formula  space group  case  theory  lowest optical phonon at the zone centre (negative if imaginary) [cm⁻¹]
Zn7S3Te4  Imm2  -  DFT (r2SCAN)  38.10
ScMo5  C2/m  biaxial ε∥ = +1.5%, (001) plane  DFT (PBEsol)  141.1
KRbLiVTe4  I-4  -  DFT (PBEsol)  14.44
Mg2AuN  R3m  -  DFT (PBEsol)  80.69